HSE06+D3 gives HfPt2S3Se3 (Cm) an average interlayer distance d of 5.907 angstrom.
r²SCAN+D3(BJ) predicts that NbS4Sn (C2/m) has an average interlayer distance d of 5.736 angstrom.